Cs3Y3PuO8 (R-3m, no. 166) was studied in r²SCAN, where its hole effective mass in the ab plane equals 5.7 mₑ and its m_h* (∥ c) equals 43 mₑ. a-Zr0.62Ti0.38O2 was studied in r2SCAN with HSE06's shift (remark: a learned potential made the glass), where its theoretical E_g (Tauc) equals 4.298 eV and its RI at 633 nm equals 2.278. The neutral Al vacancy (V_Al) in ordered Ga0.5Al0.5As0.5P0.5 (I212121, no. 24) (under aluminum-rich conditions) was studied in r²SCAN, where its formation energy E_f equals 4.86 eV. ordered Hg0.25Cd0.75S0.5Se0.5 (R3m, no. 160) was studied in PET-MAD-S 1.6 (machine-learned potential) (remark: without LO-TO splitting), where its maximum zone-center phonon frequency (no LO-TO splitting) equals 252 cm^-1. ZrTi2Rh3 (P4/mmm) was studied in r²SCAN, where its hydrostatic bulk modulus equals 183 GPa. N-site F (F_N) in a-Hf–Si–N–O (18.2 at.% Hf, 18.2 at.% Si, 18.2 at.% N and 45.5 at.% O) (⟨…⟩ over sites) was studied in HSE06 (remark: this method failed its lab check in oxides; a learned potential made the glass; only 2 of 6 sites gave a value), where its effective electron–electron correlation energy U (charge state 0) equals 2.28 eV. Within r²SCAN, Sr3Pt7Cu2 (R-3m, no. 166) is found to have a theoretical fundamental gap including spin–orbit effects of 0.00 eV. a ZnSe/ZnMgS (Zn fraction 0.0625) heterostructure grown on ZnSe(001) was studied in HSE06 with spin–orbit coupling, where its electron barrier from ZnSe into Zn0.0625Mg0.9375S equals 0.503 eV, its hole barrier from ZnSe into Zn0.0625Mg0.9375S equals 1.559 eV, its theoretical bandgap of ZnSe equals 2.323 eV and its theoretical bandgap of Zn0.0625Mg0.9375S equals 4.385 eV. Within r2SCAN+rVV10, a SrSnO3(010) (Pnma)/Rb2Te(110) (Fm-3m) stack is found to have a work of separation of 0.73 J m-2, a shortest interfacial contact distance of 2.71 angstrom and a potential step due to the interface dipole of 1.17 eV. VZr5C6 (C2/m) was studied in rMS-RPBEl, where its electronic density of states near the Fermi level (within about 0.4 eV) equals 0.267 states/eV per atom. Within MN12-SX, ordered Ge0.5Si0.5O2 (Cmmm, no. 65) (under biaxial strain of +1.6% in the (010) plane) is found to have a theoretical E_g (direct) of 4.811 eV. ordered TiTe0.5Se1.5 (C2/m, no. 12) was studied in r2SCAN+rVV10, where its 46 component of the elastic stiffness tensor in Voigt notation equals -8.8 GPa. Ta4NiAl (I422, no. 97) was studied in r2SCAN+rVV10, where its electronic density of states near the Fermi level (within about 0.2 eV) equals 0.896 states/eV per atom. Within r2SCAN+U, the (01-15) surface of Zn2NiSeO6 (R3) is found to have a surface energy γ of 1.19 J m-2. CrIr3 (Pmmn, no. 59) was studied in r²SCAN, where its net magnetic moment μ equals 0.00 μB per atom. Within r2SCAN+U, Mn3FeCr2(PO4)6 (P1) is found to have an energy above the convex hull of 77 meV per atom and a density ρ of 3.53 g/cm^3. ZnMn5S8 (F-43m, no. 216) was studied in r²SCAN, where its atomic volume equals 18.6 A^3/atom. Ag15InSn4 (P4/mmm, no. 123) was studied in r²SCAN, where its reflectance at 450 nm equals 62 %, its reflectance at 550 nm equals 69 %, its reflectance at 633 nm equals 84 % and its reflectance at 650 nm equals 86 %. Within Boltzmann equation in the hybrid HSE06, Ga4TiO8 (C2/m) is found to have an off-diagonal share of the lattice thermal conductivity at 300 K in an HSE06 BTE calculation of 5.26 %, a κ_ph anisotropy ratio (max/min, 300 K, HSE06-BTE) of 3.34, a lowest directional lattice thermal conductivity at 300 K from the Boltzmann transport equation with HSE06 of 5.03 W m-1 K-1, a phonon ⟨Γ/ω⟩ at 300 K (HSE06, BTE) of 2.59 % and a Tr(κ_ph)/3 at 300 K at the HSE06 level of 9.9 W m-1 K-1. TeSe2 (P21, no. 4) was studied in r2SCAN+rVV10, where its energy above the convex hull equals 28 meV per atom, its atomisation energy per atom equals 2.62 eV per atom, its density ρ equals 5.07 g/cm^3 and its DFT+SOC formation energy equals 0.015 eV per atom. Within r²SCAN, Ti4AuC2P (P-6m2, no. 187) is found to have an EFG asymmetry parameter η at the C site of 0.00, an electric field gradient V_zz at P of -3.60 ×10²¹ V/m² and an EFG asymmetry parameter η at the P site of 0.00. Within r²SCAN, Sr2Rh3Sn (R-3m, no. 166) is found to have a density ρ of 8.10 g/cm^3, a formation energy with respect to competing phases of -5 meV per atom, an atomisation energy per atom of 4.34 eV per atom and an electronic density of states at the Fermi level N(E_F) of 0.55 per eV per atom. Within r2SCAN+rVV10, a-Zn0.8W0.2O1.4 (remark: a learned potential made the glass; this method failed its lab check; its conductivities tend to be low) is found to have an Allen–Feldman thermal conductivity κ_AF at T = 100 K of 0.387 W m-1 K-1, an Allen–Feldman thermal conductivity κ_AF at T = 150 K of 0.483 W m-1 K-1, an Allen–Feldman thermal conductivity κ_AF at T = 200 K of 0.546 W m-1 K-1, an Allen–Feldman thermal conductivity κ_AF at T = 250 K of 0.588 W m-1 K-1, an Allen–Feldman thermal conductivity κ_AF at T = 400 K of 0.655 W m-1 K-1 and an Allen–Feldman thermal conductivity κ_AF at T = 500 K of 0.676 W m-1 K-1. Within r2SCAN+rVV10 with HSE06 band edges, NaMgAs(101) (P4/nmm) deposited on InPO4(112) (Cmcm) is found to have a hole barrier from NaMgAs into InPO4 of 4.10 eV and an electron barrier from InPO4 into NaMgAs of 1.32 eV.